Crystal & Space group & Theory & Result \\
\hline
InTl$_4$I$_5$ & I4/m & r²SCAN+rVV10 & nearest neighbours (In–I) 3.45 Å; nearest neighbours (Tl–I) 3.47 Å \\
chromium monosilicide & P4/nmm & r²SCAN & nearest neighbours (Cr–Si) 2.42 Å \\